Pb7S5SeTe [R3m]
functional: MACE-MPA-0 (machine-learned potential)
cell volume V (hexagonal axes): 1208 Å³
number of formula units Z: 3

Sc₃HfTi₂P₆ [C2/m]
functional: PET-OMAD-S (machine-learned potential)
conventional cell volume: 403.0 Å³
number of atoms in the cell: 24

Cm3Re2O10 [C2/m]
functional: r2SCAN
unit cell volume (30 atoms): 381.3 Å³
volume per atom: 12.71 Å³

Na3Li2NiO4 [Pmn21]
functional: PBE+U
cell volume V: 245.4 Å³
number of atoms in the cell: 20

Re₃Co [P6₃/mmc]
functional: r2SCAN
unit cell volume (Z = 2): 108.1 Å³
volume per atom: 13.51 Å³

AgZnPO4 [P21/c]
functional: r2SCAN
conventional cell volume: 392.8 Å³
number of formula units Z: 4

PbTiO3 [I4/mcm]
functional: PBEsol
unit-cell volume: 241.1 Å³
number of atoms in the cell: 20
volume per atom: 12.05 Å³

CsTlSnF₆ [P312]
functional: r2SCAN
unit cell volume: 207.7 Å³
number of atoms in the cell: 9